First-principles data

Task: estimate the DFT-r2SCAN result for Ni₁₂As₅ (I4/m).
Answer: ratio of absorption cross-section to particle volume for a small sphere suspended in water at wavelengths of 400 to 700 nm 20 μm²/μm³ and ratio of absorption cross-section to particle volume for a small sphere suspended in water at wavelengths of 700 to 1350 nm 5.5 μm²/μm³

Task: estimate the DFT-r2SCAN result for Cu₂HgSiSeTe₃ (Cm) (-1.2% uniaxial strain parallel to [100]).
Answer: distance from Cu to its farthest first-shell neighbor 2.582 angstrom and average lateral strain 0.377 %

Task: estimate the r2SCAN + SOC result for LiP5 (Pna21).
Answer: undoped conductivity σ divided by scattering time τ at 900 K 0.0012 ×10¹⁸ per Ω m s

Q: What does r2SCAN+U give for SrLaMnTiO₆ (Pc)?
A: The spacing between the uppermost valence band and the next one of like spin is 0.00 eV.

Q: What does MS0 give for Al4N3P (R3m)?
A: The reflectivity at 589 nm is 14.89 %, the real refractive index (589 nm) is 2.235, the extinction coefficient k at 589 nm is 0.201, the real refractive index (193 nm) is 2.747 and the extinction coefficient k at 193 nm is 1.558.

Q: What does r2SCAN+rVV10 give for Ce(111) on AlN(11−20) (wurtzite structure)?
A: The interfacial spacing d is 2.53 angstrom.

Q: What does r2SCAN with HSE06 band edges give for an As-on-Al antisite in Al₅As₃S₃ (Pmm2) (1a site, fractional coordinates 0, 0, 0, growth limit where the defect forms most readily) (remark: further charges may be stable)?
A: The ΔH_f (E_F = E_VBM + E_g/2) is 1.57 eV.

Task: estimate the DFT-r2SCAN result for YZr₂Pd₉ (P4/mmm).
Answer: elastic tensor component C11 255 GPa, elastic tensor component C12 126 GPa, elastic tensor component C13 124 GPa, elastic tensor component C33 252 GPa, elastic tensor component C44 93.2 GPa and elastic tensor component C66 97.6 GPa

Q: What does r2SCAN + SOC give for electrons in SrV2O6 (C222)?
A: The Seebeck coefficient α for a doping density of 1e+18/cm³ at 900 K is -789 μV/K, the Seebeck coefficient α for a doping density of 1e+19/cm³ at 900 K is -590 μV/K, the Seebeck coefficient α for a doping density of 1e+20/cm³ at 900 K is -392 μV/K and the Seebeck coefficient α for a doping density of 1e+21/cm³ at 900 K is -191 μV/K.

Q: What does DFT-r2SCAN give for Ta₂VRe₂ (112) (I4/mmm)?
A: The E_surf is 3.41 J m-2.

Task: estimate the r2SCAN+rVV10 result for La₁₆Pd₁₅GeSb₃₂ (I4̄2m).
Answer: total magnetic moment per atom 0.00 Bohr magnetons per atom

Q: What does r2SCAN with HSE06 band edges give for Li on Sr's site in SrSi7N10 (Pc) (remark: further charges may be stable)?
A: The no. of unpaired e⁻ (charge 0) is 1 and the no. of unpaired e⁻ (charge -1) is 0.00.

Task: estimate the DFT-r2SCAN result for Ti₂GeO (R3m).
Answer: unit-cell edge length a 2.869 angstrom, unit-cell edge length c 21.40 angstrom, density ρ 6.019 g/cc and average nearest-neighbor distance ⟨d_NN⟩ 2.303 angstrom

Task: estimate the DFT-r2SCAN result for Sc₂MgIr₄Al (P4/mmm).
Answer: elastic tensor component C11 315 GPa, elastic tensor component C12 121 GPa, elastic tensor component C13 132 GPa, elastic tensor component C33 296 GPa, elastic tensor component C44 99.5 GPa and elastic tensor component C66 86.5 GPa

Task: estimate the RPA@r2SCAN result for SrPt₂GaAl (I4̄m2).
Answer: formation energy per atom -0.91 eV/atom

Task: estimate the DFT-r2SCAN result for Sr₂Pt₄GaAs₃ (P4̄m2).
Answer: ratio of absorption cross-section to particle volume for a small sphere suspended in water at wavelengths of 400 to 700 nm 25 μm²/μm³ and ratio of absorption cross-section to particle volume for a small sphere suspended in water at wavelengths of 700 to 1350 nm 7.5 μm²/μm³

Q: What does DFT-r2SCAN give for Zr₄Sb₂AsP (P3̄m1)?
A: The intraband plasma frequency is 2.37 eV, the rms Fermi velocity ⟨v_F²⟩^(1/2) is 4.06 ×10⁵ m/s, the bulk resistivity × electron mean free path is 39.8 ×10⁻¹⁶ Ω m², the minimum plasma energy ħω_p is 1.94 eV, the maximum plasma frequency is 2.55 eV and the figure of merit ρλ along the optimal transport axis is 34.4 ×10⁻¹⁶ Ω m².

Q: What does r2SCAN+rVV10 give for Cu₂Nb₃S₆ (P3m1)?
A: The charge-current spin polarization P_j is -1 %.

Q: What does r2SCAN+rVV10 with HSE06 band edges give for a F substitutional on Te in ordered ZnTe₀.₅Se₀.₅ (P3m1) (under the most favorable growth conditions for the defect)?
A: The ΔH_f (E_F = E_VBM + E_g/2) is 1.11 eV.

Task: estimate the r2SCAN+rVV10 result for NiIn₄Sn₄ (Cmmm).
Answer: total magnetic moment per atom 0.00 Bohr magnetons per atom

Task: estimate the r2SCAN+rVV10 result for Y₃BiS₆ (R3̄).
Answer: mean onsite force constant of the yttrium atoms 129 N/m, mean onsite force constant of the bismuth atoms 128 N/m and mean onsite force constant of the sulfur atoms 103 N/m

Q: What does r2SCAN+U and HSE06 give for natalyite (NaVSi₂O₆)?
A: The centre of the most intense infrared absorption band is 1001 cm-1, the IR intensity of the most intense mode is 1503 km/mol, the total infrared intensity is 8468 km/mol and the highest polar LO phonon frequency is 1165 cm-1.

Q: What does DFT-r2SCAN give for Yb₂AmTaO₆ (P2₁/c)?
A: The DOS at the Fermi level is 0.86 per eV per atom.

Q: What does DFT-r2SCAN give for Fe₃Ir₄ (I4/mmm)?
A: The interband part of Im ε(ω) at a photon energy of 0.5 eV is 133, the interband part of Im ε(ω) at a photon energy of 0.75 eV is 96, the interband part of Im ε(ω) at a photon energy of 1 eV is 72, the interband part of Im ε(ω) at a photon energy of 1.25 eV is 54, the interband part of Im ε(ω) at a photon energy of 1.5 eV is 38 and the interband part of Im ε(ω) at a photon energy of 2 eV is 33.